DFT results

DFT-r2SCAN gives Rb2Nd(NO3)5·4H2O (No. 9) (remark: 4f levels left out) an energy above hull of 4 meV/atom and a density of 2.71 g/cm³. In the lab, (RbNO3)2Nd(NO3)3(H2O)4 (phase not stated) shows a density of 2.56 g/cm³.
r2SCAN+U+rVV10 gives TlTi2Cl6 (No. 12) an energy above hull of 25 meV/atom, a density of 3.41 g/cm³ and a formation energy with spin-orbit coupling of -1.703 eV/atom.
r2SCAN+rVV10 predicts that K2PbSnSb2 (No. 156) has an energy above hull of 93 meV/atom, a cohesive energy of 2.66 eV/atom, a density of 5.50 g/cm³ and a formation energy with spin-orbit coupling of -0.324 eV/atom.
DFT-r2SCAN predicts that LiCa2InO4 (No. 10) has an energy above hull of 57 meV/atom, a cohesive energy of 4.97 eV/atom and a density of 4.50 g/cm³.